Computed values

## Na2BaO (P4/nmm)
r2SCAN meta-GGA results
ρ(300 K) for 8 nm × 8 nm wire from r2SCAN: 19.3 uOhm cm

## tetragonal YNiC (yttrium nickel carbide) (No. 131)
r2SCAN meta-GGA results
ρ(300 K) for 8 nm × 8 nm wire from r2SCAN: 12.5 uOhm cm